First-principles data

Crystal & Space group & System & Functional & Result \\
\hline
NaMg2AlS4 & I-42m & - & r²SCAN+D4 & frequency of the lowest Γ-point optical mode (negative values denote imaginary frequencies) 116.0 1/cm; mean electronic dielectric constant ε$_∞$ 3.750; long-wavelength refractive index n$_∞$ averaged over polarisation directions 1.936; birefringence Δn (n$_e$ − n$_o$) 0.015 \\
rhombohedral AgAl$_4$ & #166 & same cell size and shape as CoAl$_4$ & PBEsol+SOC & density of electronic states g(E) within roughly 0.2 eV on either side of the Fermi level 0.316 states/eV per atom \\
rock salt strontium telluride & - & electrons in the conduction band & HSE06 with spin–orbit coupling & maximum PF/τ at 300 K 9.9 ×10¹⁰ W/(m K² s); maximum PF/τ at 600 K 27 ×10¹⁰ W/(m K² s); maximum PF/τ at 900 K 49 ×10¹⁰ W/(m K² s) \\
monoclinic TlTa(PO$_4$)$_2$ & #12 & - & DFT (r2SCAN) & m$_e$* 1.60 m_0 \\